First-principles data

* HfSnO3 (R-3): r2SCAN and r2SCAN+rVV10 optical permittivity ε_opt 4.44, ε_ion 9.64, index of refraction 2.11, linear birefringence 0.154, sub-bandgap reflectance 0.127, high-frequency polarizability α_∞ 10.8 Å³ per formula unit
* tetragonal AgCuCdSiS4 (I-4, No. 82): HSE06 optical permittivity ε_opt 5.82, index of refraction 2.41, linear birefringence 0.019, sub-bandgap reflectance 0.171, high-frequency polarizability α_∞ 24.2 Å³ per formula unit
* monoclinic In2GeS4 (C2/m, No. 12): HSE06 optical permittivity ε_opt 9.39, index of refraction 3.06, linear birefringence 0.332, sub-bandgap reflectance 0.258, high-frequency polarizability α_∞ 27.5 Å³ per formula unit
* orthorhombic cesium azidotetrazolate (CsCN7) (P212121, No. 19): HSE06 optical permittivity ε_opt 2.51, index of refraction 1.59, linear birefringence 0.096, sub-bandgap reflectance 0.051, high-frequency polarizability α_∞ 11.7 Å³ per formula unit
* monoclinic Sr2Te3O8 (C2/c, No. 15): r2SCAN optical permittivity ε_opt 2.86, ε_ion 5.06, index of refraction 1.69, linear birefringence 0.196, sub-bandgap reflectance 0.066, high-frequency polarizability α_∞ 25.8 Å³ per formula unit
* rhombohedral Co3Sb4O6F6 (R3, No. 146): r2SCAN+U and HSE06 optical permittivity ε_opt 3.41, ε_ion 7.90, index of refraction 1.85, linear birefringence 0.001, sub-bandgap reflectance 0.089, high-frequency polarizability α_∞ 29.1 Å³ per formula unit
* orthorhombic tin(II) sulfate (SnSO4) (Pnma, No. 62): HSE06 optical permittivity ε_opt 3.29, index of refraction 1.81, linear birefringence 0.065, sub-bandgap reflectance 0.084, high-frequency polarizability α_∞ 8.56 Å³ per formula unit
* monoclinic InSb2Se (C2/m, No. 12): HSE06 optical permittivity ε_opt 13.2, index of refraction 3.64, linear birefringence 0.882, sub-bandgap reflectance 0.323, high-frequency polarizability α_∞ 23.9 Å³ per formula unit
* orthorhombic AgCrTiS4 (I212121, No. 24): HSE06 optical permittivity ε_opt 10.1, index of refraction 3.18, linear birefringence 0.168, sub-bandgap reflectance 0.272, high-frequency polarizability α_∞ 24.2 Å³ per formula unit
* La2FeGaO6 (P21/c): r2SCAN+U and HSE06 optical permittivity ε_opt 4.74, ε_ion 24.5, index of refraction 2.18, linear birefringence 0.033, sub-bandgap reflectance 0.137, high-frequency polarizability α_∞ 16.0 Å³ per formula unit
* tetragonal Ca4SnS5 (I4/mmm, No. 139): r2SCAN (remark: has imaginary modes) optical permittivity ε_opt 8.47, index of refraction 2.91, linear birefringence 0.794, sub-bandgap reflectance 0.239, high-frequency polarizability α_∞ 40.0 Å³ per formula unit, highest LO frequency of the IR-active modes 338 cm^-1
* wurtzite-stannite Ag2ZnGeS4: HSE06 optical permittivity ε_opt 5.75, index of refraction 2.40, linear birefringence 0.091, sub-bandgap reflectance 0.169, high-frequency polarizability α_∞ 25.1 Å³ per formula unit
* monoclinic Zn2Sn2AsP3 (C2, No. 5): r2SCANh optical permittivity ε_opt 10.21, lowest optical phonon frequency at Γ 81 cm^-1, highest phonon frequency at Γ with the non-analytical term correction 361 cm^-1
* SrZr4(AsO4)6 (R-3): HSE06 optical permittivity ε_opt 2.91, index of refraction 1.71, linear birefringence 0.002, sub-bandgap reflectance 0.068, high-frequency polarizability α_∞ 52.1 Å³ per formula unit
* Ba2YBiO6 (C2/m): r2SCAN optical permittivity ε_opt 4.36, ε_ion 18.5, index of refraction 2.09, linear birefringence 0.016, sub-bandgap reflectance 0.124, high-frequency polarizability α_∞ 20.0 Å³ per formula unit
* Nb2Pd3Se8 (Pbam): r2SCAN optical permittivity ε_opt 13.3, ε_ion 1.78, index of refraction 3.64, linear birefringence 0.486, sub-bandgap reflectance 0.324, high-frequency polarizability α_∞ 58.5 Å³ per formula unit